First-principles data

Crystal; Symmetry; Functional; Result
Au5CuSn6; P-3m1; PBE; "unit-cell volume 276.6 Å³; number of formula units Z 1; volume per atom 23.05 Å³"
C12H8O4; C2/c; r2SCAN+rVV10; cell volume V (Z = 4) 868.8 Å³
Ca2TaSnO6; P4/mmm; MACE-MPA-0 (machine-learned potential); "cell volume 134.9 Å³; number of atoms in the cell 10; volume per atom 13.49 Å³"
Fe2W3O12; R-3; r2SCAN+U; cell volume (hexagonal axes, 102 atoms) 1774 Å³